Computed values

DD-RSH-CAM predicts that a $\mathrm{V_{O}}$ center in orthorhombic SrY$_{2}$O$_{4}$ (Cmcm) (4c site (0, 0.45, 0.25)) (remark: further charges may be stable) has a (2+/+) CTL above the VBM of 3.85 eV, a (2+/+) CTL below the CBM of 2.32 eV, a (+/0) CTL above the VBM of 5.40 eV and a (+/0) CTL below the CBM of 0.77 eV.

DFT-PBEsol gives Rb2TeBr4I2 (I4/m) a lowest zone-center optical phonon frequency (negative if imaginary) of 22.21 cm⁻¹, an average electronic part of the relative permittivity of 4.599, a direction-averaged n(0) of 2.145 and a n$_{e}$ − n$_{o}$ of 0.206.